DFT results

At the PET-MAD-S 1.6 (machine-learned potential) level, Ba3NF3 (P21/m, No. 11) shows a bulk modulus K of 46 GPa.

According to r²SCAN+U and HSE06, Co2PdRhO6 (R3, No. 146) has an elastic stiffness constant C15 of -3.0 GPa.

According to r2SCAN, Sr2InRh3O8 (R3m, No. 160) (at a temperature of 600 K) has a median speed of the phonons responsible for heat conduction along the easiest heat-flow direction of 2.1 km s⁻¹ and a median τ of heat-carrying phonons along the κ_max direction of 1.0 ps.

According to r2SCAN, Ag2Nb2(P2O7)3 (P63/m, No. 176) has a mean atomic volume of 14.7 Å3/atom.

At the r2SCAN level, a (100)-oriented surface of BiFeSiO5 (C2/c, No. 15) shows an E_surf of 0.36 J/m^2.

According to HSE06 + SOC, CB electrons in In3AsTe3 (Cm, No. 8) has a peak thermoelectric power factor per relaxation time at 300 K of 1.1 ×10¹⁰ W/(m K² s), a peak thermoelectric power factor per relaxation time at 600 K of 3.8 ×10¹⁰ W/(m K² s) and a peak thermoelectric power factor per relaxation time at 900 K of 11 ×10¹⁰ W/(m K² s).

According to r2SCAN, IrGa (C2/m, No. 12) has a density of electronic states at ε_F of 0.67 per eV per atom.

According to r2SCAN, CoMnCr4S8 (F-43m, No. 216) (at a temperature of 300 K) has a median phonon MFP for thermal transport of 190 nm, a median phonon group velocity (heat-carrying modes) of 3.2 km s⁻¹ and a median phonon scattering time for heat-carrying modes of 41 ps.

At the r²SCAN + SOC level, CrMn2SbN (P4/mmm) shows a MCA constant of -0.80 MJ/m³ and a magnetocrystalline anisotropy (MCA) of -0.12 meV per magnetic atom.

According to r²SCAN+U, LiNiO2 (I-4m2) has a mean atomic volume of 8.3 Å3/atom.

At the r²SCAN+U level, CrO(OH) (Pmn21) (at 300 K) shows a κ_lat (a axis) of 64 W m⁻¹ K⁻¹, a b-direction phonon thermal conductivity k_ph of 40 W m⁻¹ K⁻¹ and a lattice part of the thermal conductivity along c of 49 W m⁻¹ K⁻¹.

At the r2SCAN level, MoB2O6 (Ibam, No. 72) shows a bulk modulus K of 63 GPa.